r2SCAN+rVV10 run on tolbachite (Cl2Cu) finished: spin-spiral energy gain over the lowest collinear state = 1.4 meV per magnetic atom, spin-spiral wavelength λ = 16 Å, angular deviation δθ from collinearity for the nearest twisted spin pair in the magnetic spiral = 73 deg, spin-spiral rotation angle per unit length = 223 ° per nm